Y2Pt4InAl3 (P-4m2) was studied in DFT-r2SCAN, where its energy above the convex hull equals 68 meV per atom, its atomisation energy per atom equals 5.52 eV/atom, its electronic DOS g(E_F) equals 0.53 per eV per atom, its bare electronic specific heat coefficient γ equals 12.4 mJ/(mol K²), its mass density equals 10.13 g/cm^3 and its energy of formation including the spin-orbit interaction equals -1.094 eV/atom.
Cs5Pb2S4 (C2/m, No. 12) was studied in r2SCAN+rVV10, where its energy above the convex hull equals 77 meV per atom, its atomisation energy per atom equals 3.07 eV/atom, its electronic DOS g(E_F) equals 0.06 per eV per atom, its bare electronic specific heat coefficient γ equals 1.6 mJ/(mol K²), its mass density equals 4.72 g/cm^3 and its energy of formation including the spin-orbit interaction equals -1.016 eV/atom.
Mn3PtTe8 (R-3m, No. 166) was studied in r2SCAN+rVV10, where its energy above the convex hull equals 36 meV per atom, its atomisation energy per atom equals 3.42 eV/atom, its electronic DOS g(E_F) equals 0.40 per eV per atom, its bare electronic specific heat coefficient γ equals 11.2 mJ/(mol K²), its mass density equals 7.08 g/cm^3 and its energy of formation including the spin-orbit interaction equals -0.377 eV/atom.
Within r2SCAN+rVV10, AuSn4As3 (R3m, No. 160) is found to have an energy above the convex hull of 107 meV per atom, an atomisation energy per atom of 3.36 eV/atom, an electronic DOS g(E_F) of 0.23 per eV per atom, a bare electronic specific heat coefficient γ of 4.32 mJ/(mol K²), a mass density of 6.16 g/cm^3 and an energy of formation including the spin-orbit interaction of 0.004 eV/atom.